We ran SCAN+rVV10 on BeSe<sub>2</sub> (#12) and found that its volume is 18.8 Å³ per atom.
We ran DD-RSH-CAM on a Li-on-Cd substitution (Li<sub>Cd</sub>) in CdGa<sub>4</sub>Sb<sub>4</sub>Se (#160) and found that its transition level above valence band (0/-1) is 0.03 eV and its transition level below conduction band (0/-1) is 0.88 eV.
When NbPd<sub>9</sub>Al<sub>2</sub> (#123) is calculated with r2SCAN meta-GGA, the mean Bader basin volume (Nb) is 12.5 Å³, the mean Bader basin volume (Pd) is 16.6 Å³ and the mean Bader basin volume (Al) is 7.8 Å³.
We ran vdW-DF-C09 on BiF<sub>4</sub> (#1) and found that its electron effective mass is 0.94 electron masses.